Calculated properties

Calculations on Ni2V2O7 (C2/c) with PBEsol (remark: not the ground state) yield a volume of the unit cell of 562.8 Å³ and a number of formula units Z of 4.